Computed values

[r2SCAN+U] RaCuFeF₇ (C2, No. 5): computed least direct gap = 2.99 eV, computed band gap with spin-orbit coupling = 2.98 eV